DFT results

Cs3SbTe4 [P1] by r2SCAN+rVV10 → volume of the unit cell (8 atoms) 373.8 Å³
WC-type hafnium monosulfide by LDA → volume of the unit cell 32.60 Å³, number of atoms in the cell 2
Ba3CaTe4 [Cmmm, No. 65] by r²SCAN → unit cell volume 658.6 Å³, number of atoms in the cell 16
B5C11Sc4 [Pm, No. 6] by PBE → unit cell volume 179.4 Å³, number of atoms in the cell 20